First-principles data

Calculations on Y₃Cu₂Au in P3̄m1 with PET-OMAD-S (machine-learned potential) yield a formation enthalpy of -0.44 eV/atom.